With SevenNet-0 (machine-learned potential), we obtain for VCo2Si3 [R3m, #160] a cell volume (hexagonal axes) of 239.2 Å³ and a number of formula units Z of 3.
With HSE06, we obtain for RuCoCu2Al6 [P3m1, #156] a cell volume V (Z = 1) of 145.3 Å³.
Calculations on Sr4SnSi3 [Pmm2] with r2SCAN yield a cell volume of 236.2 Å³, a number of formula units Z of 1 and a volume per atom of 29.52 Å³.
With PBEsol+U, we obtain for ScGaZnO4 [R3m, #160] a volume of the conventional unit cell (hexagonal axes) of 236.1 Å³ and a number of formula units Z of 3.
Calculations on BeGa2SiN4 [I-42m, #121] with PET-OMat-S (machine-learned potential) yield a unit cell volume of 160.9 Å³ and a number of formula units Z of 2.
Calculations on Pb2HfTiO6 [P4mm] with PBEsol yield a volume of the unit cell of 132.8 Å³ and a number of atoms in the cell of 10.
With r2SCAN+rVV10, we obtain for AgCo2InTe6 [P1] a cell volume V (40 atoms) of 1066 Å³.
Calculations on W3MoRu2 [Cmmm, #65] with LDA yield a volume of the conventional unit cell of 177.3 Å³ and a number of formula units Z of 2.
With r2SCAN+rVV10, we obtain for Li3VO4·8H2O [P1] a conventional cell volume of 273.0 Å³ and a number of atoms in the cell of 32.
With r2SCAN, we obtain for VTa4TiC6 [P-3m1, #164] a unit cell volume of 127.4 Å³ and a number of atoms in the cell of 12.
With r2SCAN, we obtain for Ca3GaN3 [P4/mmm, #123] a cell volume (7 atoms) of 113.5 Å³ and a volume per atom of 16.21 Å³.
With r2SCAN-L, we obtain for V6Zn2N [P4/mmm, #123] a cell volume of 112.6 Å³, a number of formula units Z of 1 and a volume per atom of 12.51 Å³.
Calculations on Cd3PbS2Te2 [R3m, #160] with HSE06 yield a cell volume V (hexagonal axes) of 772.4 Å³ and a number of formula units Z of 3.
With r2SCAN+U, we obtain for Cs3NiO2(O2)2 [P-1] a unit cell volume (Z = 2) of 478.0 Å³.
With r2SCAN+rVV10, we obtain for Zr2STe3 [P-3m1] a unit cell volume of 354.4 Å³, a number of formula units Z of 2 and a volume per atom of 29.53 Å³.
With r2SCAN+rVV10, we obtain for AuBiPo2 [R-3m, #166] a cell volume V (hexagonal axes, 12 atoms) of 362.2 Å³ and a volume per atom of 30.18 Å³.
With r2SCAN+U+rVV10, we obtain for Ba16CdMn7I48 [P-1, #2] a volume of the conventional unit cell (Z = 1) of 2879 Å³.
Calculations on Y4IrS3 [Cmmm, #65] with SevenNet-0 (machine-learned potential) yield a volume of the unit cell of 355.5 Å³ and a number of atoms in the cell of 16.
With PBE, we obtain for MgGa2O4 [R3m] a unit cell volume (hexagonal axes) of 447.9 Å³ and a number of atoms in the cell of 42.
Calculations on Ag2HfS3 [Cmce, #64] with r2SCAN yield a cell volume (48 atoms) of 975.8 Å³.
With r2SCAN, we obtain for Pd3AgCu2 [P-3m1, #164] a cell volume V of 85.50 Å³ and a number of formula units Z of 1.
With PBEsol, we obtain for NbSn [Cmcm, #63] a unit cell volume of 482.0 Å³, a number of atoms in the cell of 24 and a volume per atom of 20.08 Å³.
Calculations on BaFe2Co [Cmcm, #63] with r2SCAN yield a conventional cell volume of 373.3 Å³ and a number of formula units Z of 4.
With r2SCAN+rVV10, we obtain for Bi2CI2 [P-3m1] a unit cell volume (Z = 1) of 142.6 Å³.